First-principles data

DFT-r2SCAN gives TiWC2 (P6_3/mmc) a volume of the conventional unit cell of 80.88 Å³ and a number of formula units Z of 2.

DFT-r2SCAN predicts that CsCl-type ScPt has a cell volume of 35.44 Å³ and a number of formula units Z of 1.